HSE06 predicts that C9H8BrN3O [#2] has a computed E_gap of 4.18 eV.
HSE06 predicts that the Zr–Cu complex (Zr_Si–Cu_i) in α-quartz SiO2 (remark: the host may rearrange around Zr_Si–Cu_i(-1); the host may rearrange around Cu_i(-1)) has a pairing energy (energy cost of separating the pair) for Zr_Si^{0} + Cu_i^{1-} → (Zr_Si–Cu_i)^{1-} of 0.94 eV.
r2SCAN+rVV10 gives TlGeVTe3 [#11] an average Bader volume of Tl of 31.0 Å3, an average Bader volume of Ge of 19.6 Å3, an average Bader volume of V of 12.3 Å3 and an average Bader volume of Te of 37.2 Å3.
r2SCAN predicts that Y2RhGa2 [#12] has a width of the hyperbolic region of 0.00 eV and a mean ε2 over 800–2500 nm (interband only, no Drude term) of 36.
r2SCAN predicts that Au3Zn2Sn2 [#12] has an average volume per atom of 20.4 Å^3/atom.
r2SCAN gives Cr2FePt9 [#123] a Cr local moment of 3.13 μ_B and a Fe local moment of 3.60 μ_B.
r2SCAN predicts that Rb2CaThO4 [#10] (+2.4% biaxial strain in the (010) plane) has a distance from Th to its farthest first-shell neighbor of 2.384 Å and a (010) out-of-plane strain of -1.115 %.
r2SCAN predicts that SrCaAgAu [#38] has a n(Ag 4d) per atom summed over filled states of 9.9, a normalized first moment of the occupied Ag 4d projected density of states about EF of -5.22 eV, a n(Au 5d) per atom summed over filled states of 9.9 and a normalized first moment of the occupied Au 5d projected density of states about EF of -4.66 eV.
r2SCAN+rVV10 predicts that amorphous Ga40Sn33In27 oxide (remark: a learned potential made the glass) has a density ρ of 6.20 g cm⁻³.
r2SCAN gives Sr4YMg5 [#123] an average volume per atom of 34.8 Å^3/atom.
r2SCAN predicts that the Mössbauer hyperfine parameters of 151Eu in Ba2EuV2O8 [#166] has a europium isomer shift referenced to EuF3 of -14.0 mm/s, a Eu quadrupole coupling constant of -29.10 mm/s, a main component Vzz of the EFG tensor at Eu of -23.2 ×10²¹ V/m² and an electric field gradient asymmetry η at the europium nucleus of 0.00.
r2SCAN+U gives BiFeO4 [#65] a bandgap pressure coefficient αP of 24.3 meV/GPa, a computed volumetric deformation potential of the energy gap of -4.21 eV, a computed V(∂Eg^dir/∂V) of -4.21 eV, a logarithmic volume derivative of the magnetic moment of 0.01 and a bulk modulus −V(∂P/∂V) of 173 GPa.
Experiment gives SrB4O7 (Pmn21) a density of 4 g/cm³. HSE06 gives SrB4O7 [#31] a computed Eg^dir of 9.56 eV and a density ρ of 4.02 g cm⁻³.
r2SCAN+rVV10 predicts that δ-NbN(100) covered by copper(111) has an ideal work of separation of 2.01 J/m², a closest atomic contact across the interface of 2.15 Å and a contact potential difference Φ(Cu) − Φ(NbN) of 1.62 eV.
r2SCAN+rVV10 gives CaYAgSe3 [#11] a main component Vzz of the EFG tensor at Y of -1.52 ×10²¹ V/m² and an electric field gradient asymmetry η at the yttrium nucleus of 0.80.
r2SCAN predicts that a (0001)-oriented ilmenite CdSnO3 surface [#148] has a surface energy σ of 0.70 J/m².